DFT-r2SCAN predicts that TaV4Zr in F-43m has a size of the spin moment per vanadium atom with spin-orbit interaction included of 0.28 Bohr magnetons and a net spin moment with SOC of 1.78 μB per formula unit.
DFT-r2SCAN predicts that CrNa2NpSe4 in P2/m has a size of the spin moment per chromium atom with spin-orbit interaction included of 3.31 Bohr magnetons, a size of the spin moment per neptunium atom with spin-orbit interaction included of 3.36 Bohr magnetons and a net spin moment with SOC of 6.87 μB per formula unit.